[r2SCAN+rVV10] C₁₂H₁₄FeN₂O₂S₂ (space group P1̄): VB1–VB2 splitting = 0.00 eV